DFT results

Q: What does r2SCAN with HSE06 band edges give for a zinc-site vacancy (VZn) in ZnZrNb₂O₈ in #3 (in the growth that favours it most)?
A: The defect formation energy of the +3 charge state for EF at the valence band edge is -0.21 eV, the defect formation energy of the +1 charge state for EF at the valence band edge is 2.41 eV, the defect formation energy of the 0 charge state for EF at the valence band edge is 4.32 eV and the defect formation energy of the -2 charge state for EF at the valence band edge is 6.32 eV.